Calculated properties

1. Co6TiSi5 (Cmmm): PET-OMat-S (machine-learned potential) mean atomic volume 11 Å³/atom
2. MgSO4·H2O (C2/c): r2SCAN+rVV10 computed bandgap energy 6.5 eV
3. LaSF(001) (P4/nmm) on ScAuSn(100) (F-43m): r2SCAN+rVV10 separation work 0.732 J/m2, shortest distance across the interface 2.52 Å, interface dipole potential -0.0660 eV
4. BiHSe2O6 (Cc), Zr_Bi: r2SCAN+rVV10 with HSE06 band edges zero-phonon line for electron capture in charge state 0 2.47 eV, relaxation energy for electron capture in charge state 0 1.17 eV, ⟨ħω⟩ (e⁻ capture, initial q = 0) 64 meV, classical energy barrier to non-radiative electron capture by the defect in charge state 0 0.36 eV, peak emission energy E_em for electron capture at charge 0 (if radiative) 1.30 eV, 300 K emission peak width (FWHM) for capture of a CBM electron by the 0 charge state 0.70 eV
5. Al4Fe (I4/m): HSE12s computed bandgap energy 0.0 eV
6. B2F4 (P21/c): r2SCAN, with a whole hole absorption cross-section at the first B K-edge peak with a full core hole 11.687 Mb, energy of the first absorption maximum at the boron K edge in the full-core-hole (FCH) approximation 191.8 eV, first inflection point of the B K-edge with a full core hole 191.4 eV, position of the boron K-edge absorption maximum in the full core-hole (FCH) approximation 191.8 eV
7. Ca3TeO4Br2 (Amm2): r2SCAN + spin-orbit coupling valence-band spin-splitting energy 17 meV, magnitude of the conduction-band spin splitting 4 meV, CB spin-splitting coefficient α 0.16 eV Å
8. Ti3Nb2Fe7 (P-3m1): r2SCAN meta-GGA E_f -0.1 eV/atom
9. InCd2AgSe4 (Cm): DFT (PBEsol) E_f -0.4 eV/atom
10. HfAg2Cs2Se2S2 (C2): EV93 CBM effective mass 0.41 mₑ
11. Ga4Zn3Ba2Ge (P-4m2): r2SCAN meta-GGA real part ε_1 of the complex permittivity for 633 nm light -2.4, imaginary part of the dielectric function at 633 nm 22
12. TiGe2O6 (C2/c), interstitial Ti, in the growth that favours it most: r2SCAN with HSE06 band edges (remark: further charges may be stable) formation energy ΔE_f with the Fermi level at the center of the bandgap -0.28 eV
13. Fe2InCu3S6 (C2): PET-OMat-S (machine-learned potential) (remark: not the ground state) mean atomic volume 19 Å³/atom
14. Zn4Au2Pd3 (C2/m): r2SCAN meta-GGA computed E_g (with SOC) 0.00 eV
15. SnPbCd2Cs4 (Amm2): r2SCAN meta-GGA Cd-site V_zz -23.7 ×10²¹ V/m², quadrupole asymmetry parameter for cadmium 0.33, Pb-site V_zz 13.8 ×10²¹ V/m², quadrupole asymmetry parameter for lead 0.95, Sn-site V_zz -4.96 ×10²¹ V/m², quadrupole asymmetry parameter for tin 0.82
16. Nb8Ge (110) surface (Fmmm), film thickness 8.3 Å: r2SCAN meta-GGA electron work function 3.8 eV
17. Rb3DyTm2O6 (C2/m): HSE06 hybrid DFT (remark: 4f levels left out) computed smallest valence-to-conduction band separation at the same k-point 5.22 eV
18. Ir3Tb2Ge5 (Ibam): r2SCAN meta-GGA E_f -0.8 eV/atom
19. IrCo4S8 (C2/m): HSE06 hybrid DFT computed smallest valence-to-conduction band separation at the same k-point 0.07 eV
20. ZrSe5 (Cmcm): r2SCAN + spin-orbit coupling (remark: The undoped crystal's own electrons and holes change the coefficient by 10 μV/K or more up to 10¹⁸ per cm³ at 300 K, up to 10¹⁹ at 600 K and up to 10²⁰ at 900 K, and the second set's often at heavier doping and lower temperature too. Those values, of which some even have their sign reversed, hang on the gap, and on giving electrons and holes the same relaxation time. r2SCAN usually makes a gap too narrow. HSE06 gives these bands a gap of 0.19 eV) thermopower S (undoped, a direction, 300 K) -67 μV/K, thermopower S (undoped, a direction, 600 K) -67 μV/K, thermopower S (undoped, a direction, 900 K) -64 μV/K, intrinsic S_bb(300 K) 45 μV/K, intrinsic S_bb(600 K) 60 μV/K, intrinsic S_bb(900 K) 67 μV/K
21. EuKGeS4 (P21): r2SCAN+rVV10 interband ε_2 averaged over 800–2500 nm 3.1
22. C7H7N3O2 (Pc): r2SCAN+rVV10 shifted to the HSE06 gap computed absorption edge offset above E_g 0.01 eV, optical absorption edge at 10 μm⁻¹ (direct transitions only) 2.17 eV, α_dir(589 nm) 0.00 per μm
23. Mg2KCs2F7 (I4/mmm): r2SCAN meta-GGA m_e* (DOS) 1.5 mₑ, effective conduction band density of states (300 K) 4.6e+19 cm⁻³, gap to the next-higher conduction band 0.06 eV, m_h* 3.6 mₑ, m_h* (DOS) 6.8 mₑ, N_V (300 K) 4.5e+20 cm⁻³
24. SnSCNF (Pnma): HSE06 hybrid DFT computed smallest valence-to-conduction band separation at the same k-point 3.84 eV, computed E_g (with SOC) 3.53 eV